Computed values

| compound | symmetry | system | method | remark | result | measured |
|---|---|---|---|---|---|---|
| NaAgSbBr6 | P312, trigonal | - | r²SCAN+rVV10 | - | EFG V_zz (Na) -0.05 ×10²¹ V/m²; asymmetry parameter η of the Na EFG tensor 0.00; absolute value of the nuclear quadrupole coupling constant of sodium 0.132 MHz; highest-frequency Na NQR line 0.066 MHz; EFG V_zz (Ag) 0.76 ×10²¹ V/m²; asymmetry parameter η of the Ag EFG tensor 0.00 | - |
| CrSnF4 (chromium tin fluoride) | C2/c, monoclinic | 300 K | r²SCAN+U | - | cubic-to-harmonic force ratio in percent at classical thermal displacements 21; percentage contribution of four-phonon processes to the scattering of heat-carrying phonons 12; percentage of κ_lat carried by phonon coherences 19 | - |
| Ca3Zr4As3 (calcium zirconium arsenide) | Cmmm, orthorhombic | - | DFT-r2SCAN | - | ρ 4.72 g/cc; energy relative to the most stable decomposition products 116 meV atom⁻¹; E_coh 4.68 eV atom⁻¹; N(E_F) 0.63 per eV per atom | - |
| ZrHTeI | R3m | - | r²SCAN+rVV10 | - | atomic volume 23.0 A^3/atom | - |
| HfSiO4 | I41/amd | Be migration by the interstitial mechanism, zircon-type, charge +2 | DFT-r2SCAN | - | migration energy barrier along the [0 0 1] direction 0.36 eV; 3D migration energy E_m (upper bound) 2.84 eV | - |
| InBr3 | C2/m | - | DFT-r2SCAN | - | E_form -1.02 eV atom⁻¹ | formation enthalpy -428.9 kJ/mol, or -1.111 eV/atom (298 K) |
| MoTe2 (molybdenum(IV) telluride) | P-6m2, hexagonal | - | r²SCAN with spin–orbit coupling | The undoped crystal's own electrons and holes change the coefficient by 10 μV/K or more up to 10¹⁹ per cm³ at 900 K, and the second set's often at heavier doping and lower temperature too. Those values hang on the gap, and on giving electrons and holes the same relaxation time. r2SCAN usually makes a gap too narrow. HSE06 gives these bands a gap of 1.17 eV | Seebeck coefficient along a at zero doping and T = 600 K -150 uV/K; Seebeck coefficient along a at zero doping and T = 900 K -57 uV/K | - |
| La2Ni3AgAs4 (lanthanum nickel silver arsenide) | P-4m2, tetragonal | - | DFT-r2SCAN | - | E_form -0.84 eV atom⁻¹ | - |